Simulation summary

## Sc6Si2AsSe3 in C2/m
r²SCAN results
Fermi-level density of states: 0.20 per eV per atom